tetragonal Sc4Tl2O [I4/mmm, #139] / r²SCAN+rVV10 / interfacial adhesion work W_adh with Al(111) at the r²SCAN+rVV10 level: 1.80 J m-2 / interfacial energy γ with the aluminum (111) surface calculated using r2SCAN+rVV10: 0.28 J m-2 / Wad/W_coh with Al(111) (r²SCAN+rVV10): 0.823